Computed values

Formula  Symmetry  Method  Isochoric heat capacity (50 K) [J/(mol K)]  Isochoric heat capacity (100 K) [J/(mol K)]  Isochoric heat capacity (200 K) [J/(mol K)]  Isochoric heat capacity (298 K) [J/(mol K)]  Isochoric heat capacity (600 K) [J/(mol K)]  Isochoric heat capacity (1000 K) [J/(mol K)]
CoMnAlO4  P4122  r2SCAN+U  9.1  38.5  93.8  126.7  159.6  168.7